Y$_5$InN$_6$ in C2/m, no. 12 by PBE → unit cell volume 347.8 Å³, number of formula units Z 2, volume per atom 14.49 Å³
Zr$_4$S$_4$Se$_3$Te in P3m1, no. 156 by r2SCAN+D3(BJ) → unit cell volume 296.3 Å³, number of formula units Z 1
LiRh$_2$Si in Immm, no. 71 by r2SCAN+rVV10 → unit cell volume (8 atoms) 93.98 Å³
CaCdOSe in P63mc by r2SCAN+D4 → unit cell volume 166.2 Å³, number of atoms in the cell 8
LiBa$_2$AgTe$_2$F$_2$ in P$\bar{4}$m2, no. 115 by HSE06 → unit cell volume (Z = 1) 200.0 Å³, volume per atom 25.00 Å³
TiAuAl in P6$_3$/mmc, no. 194 by r2SCAN+SOC → unit cell volume (Z = 2) 96.80 Å³, volume per atom 16.13 Å³
In$_2$Al$_2$PAs$_3$ in Cmm2, no. 35 by LDA → unit cell volume 383.6 Å³, number of formula units Z 2
Ru$_3$Rh in Pm$\bar{3}$m, no. 221 by SCAN → unit cell volume 52.91 Å³, number of formula units Z 1
BiSb3S2Se4 in Pm by r2SCAN+D3(BJ)+SOC → unit cell volume 271.2 Å³, number of atoms in the cell 10, volume per atom 27.12 Å³
Mg$_4$N$_2$S in Fd$\bar{3}$m, no. 227 by r2SCAN+rVV10 → unit cell volume (Z = 8) 819.3 Å³
TaAs$_2$ in I4/mmm, no. 139 by PBE → unit cell volume 101.8 Å³, number of atoms in the cell 6, volume per atom 16.96 Å³
Rb$_5$Au$_3$O$_2$ in Pbam, no. 55 by PBEsol → unit cell volume (20 atoms) 583.1 Å³
LaB$_4$ in P4/mbm, no. 127 by r2SCAN+rVV10 → unit cell volume (20 atoms) 223.4 Å³
Fe$_4$Pt$_2$Pd$_2$GaSi$_2$Ge in I4mm, no. 107 by r2SCAN → unit cell volume 326.0 Å³, number of atoms in the cell 24, volume per atom 13.59 Å³
Ti$_2$Pt in I4/mmm, no. 139 by PET-OMat-S (machine-learned potential) → unit cell volume 96.26 Å³, number of atoms in the cell 6, volume per atom 16.04 Å³
MgZnSnSe4 in I-4 by PET-OMAD-S+D3(BJ) (machine-learned potential) → unit cell volume (Z = 2) 348.0 Å³, volume per atom 24.86 Å³
LaCeAl2O6 in #155 by r2SCAN+U → unit cell volume (hexagonal axes, Z = 3) 324.9 Å³
MgSO in Imm2 by r2SCAN+D3(BJ)-ATM → unit cell volume 86.31 Å³, number of atoms in the cell 6
Ru$_4$GeSi in P$\bar{6}$m2, no. 187 by PET-OMat-S (machine-learned potential) → unit cell volume 82.78 Å³, number of atoms in the cell 6
Ba$_3$YB$_{24}$ in P4/mmm, no. 123 by r2SCAN → unit cell volume 300.4 Å³, number of formula units Z 1, volume per atom 10.73 Å³
In$_4$NPAs$_2$ in Pmm2, no. 25 by r2SCAN → unit cell volume (Z = 1) 192.4 Å³
CaMn2F6 in Pmn21 by r2SCAN+U → unit cell volume 256.7 Å³, number of formula units Z 2
La$_4$Fe$_2$AlGaC$_2$ in I4/mmm, no. 139 by HSE06 (remark: doubtful) → unit cell volume 452.6 Å³, number of atoms in the cell 20
Ca$_3$Au$_6$Si$_5$Ge in Fmm2, no. 42 by PBEsol → unit cell volume (Z = 4) 1136 Å³, volume per atom 18.93 Å³
Zn$_3$Si$_2$GeN$_6$ in P31m, no. 157 by PET-OMat-S (machine-learned potential) → unit cell volume (Z = 1) 134.0 Å³
UPdAu$_4$ in F$\bar{4}$3m, no. 216 by PBEsol → unit cell volume 440.8 Å³, number of formula units Z 4
MgCd4Hg3S8 in P3m1 by r2SCAN+D3(BJ) → unit cell volume (16 atoms) 398.5 Å³, volume per atom 24.91 Å³
CsBiO3 in Pm-3m by PW91 → unit cell volume (Z = 1) 85.49 Å³
SmYS$_2$Cl$_2$ in Pmm2, no. 25 by r2SCAN+rVV10 → unit cell volume 162.5 Å³, number of atoms in the cell 6
SrZnRuO4 in I4mm by PBEsol → unit cell volume (14 atoms) 174.1 Å³
YAs$_{15}$O$_{24}$ in Pm, no. 6 by r2SCAN → unit cell volume (Z = 1) 697.2 Å³, volume per atom 17.43 Å³
TaNiSi$_4$ in R$\bar{3}$m, no. 166 by r2SCAN → unit cell volume (hexagonal axes) 265.1 Å³, number of atoms in the cell 18, volume per atom 14.73 Å³